Computed values

r2SCAN+U gives NiCo2O4 (Imma) a Néel temperature T_N of 78 K, a mean-field transition temperature T_MF of 124 K, a paramagnetic Curie–Weiss temperature of -75 K, a magnon energy bandwidth of 50 meV, a maximum magnon velocity of 16 km s⁻¹ and a minimum spin-wave velocity of 8.2 km s⁻¹. r2SCAN+U gives CrSbO5 (C2/c) a Néel temperature T_N of 20 K, a mean-field transition temperature T_MF of 80 K and a paramagnetic Curie–Weiss temperature of -85 K. r2SCAN+U gives Tl2FeP2O6 (C2/m) a Néel temperature T_N of 5.4 K, a mean-field transition temperature T_MF of 7.5 K, a paramagnetic Curie–Weiss temperature of -8.3 K, a magnon energy bandwidth of 1.1 meV, a maximum magnon velocity of 1.0 km s⁻¹ and a minimum spin-wave velocity of 0.32 km s⁻¹. r2SCAN+U+rVV10 gives Al2VBr8 (C2/m) a Néel temperature T_N of 1.7 K, a mean-field transition temperature T_MF of 3.6 K, a paramagnetic Curie–Weiss temperature of -3.7 K, a magnon energy bandwidth of 0.62 meV, a maximum magnon velocity of 0.54 km s⁻¹ and a minimum spin-wave velocity of 0.13 km s⁻¹. r2SCAN+U gives KTl2Co2F7 (C2) a Néel temperature T_N of 80 K, a mean-field transition temperature T_MF of 152 K, a paramagnetic Curie–Weiss temperature of -157 K, a magnon energy bandwidth of 26 meV and a maximum magnon velocity of 10 km s⁻¹. r2SCAN+U gives Ca2BiMnO6 (P21/m) a Néel temperature T_N of 49 K, a mean-field transition temperature T_MF of 77 K, a paramagnetic Curie–Weiss temperature of 36 K, a magnon energy bandwidth of 16 meV, a maximum magnon velocity of 2.9 km s⁻¹ and a minimum spin-wave velocity of 1.2 km s⁻¹. r2SCAN+U+rVV10 predicts that MnGa2I6Cl2 (C2/m) has a Néel temperature T_N of 1.2 K, a mean-field transition temperature T_MF of 1.9 K, a paramagnetic Curie–Weiss temperature of -1.9 K, a magnon energy bandwidth of 0.20 meV, a maximum magnon velocity of 0.15 km s⁻¹ and a minimum spin-wave velocity of 0.09 km s⁻¹. DFT-r2SCAN predicts that CuMgO2 (I41/amd) has a Néel temperature T_N of 186 K, a mean-field transition temperature T_MF of 353 K, a paramagnetic Curie–Weiss temperature of -176 K, a magnon energy bandwidth of 332 meV and a maximum magnon velocity of 120 km s⁻¹. DFT-r2SCAN predicts that MgAu(SeO3)2 (C2/m) has a Néel temperature T_N of 50 K, a mean-field transition temperature T_MF of 190 K, a paramagnetic Curie–Weiss temperature of -195 K, a magnon energy bandwidth of 99 meV and a maximum magnon velocity of 77 km s⁻¹. r2SCAN+U gives Cu2Co(AsO4)2 (P-1) a Néel temperature T_N of 30 K, a mean-field transition temperature T_MF of 50 K, a paramagnetic Curie–Weiss temperature of -28 K, a magnon energy bandwidth of 29 meV, a maximum magnon velocity of 4.7 km s⁻¹ and a minimum spin-wave velocity of 1.2 km s⁻¹. DFT-r2SCAN gives Cr2RhB2 (Immm) a Néel temperature T_N of 1280 K, a mean-field transition temperature T_MF of 1620 K, a paramagnetic Curie–Weiss temperature of -1200 K, a magnon energy bandwidth of 343 meV and a maximum magnon velocity of 110 km s⁻¹. r2SCAN+U+rVV10 predicts that MgCoCl4·8H2O (P-1) has a Néel temperature T_N of 2.1 K, a mean-field transition temperature T_MF of 4.4 K, a paramagnetic Curie–Weiss temperature of -4.6 K, a magnon energy bandwidth of 0.78 meV, a maximum magnon velocity of 0.66 km s⁻¹ and a minimum spin-wave velocity of 0.21 km s⁻¹.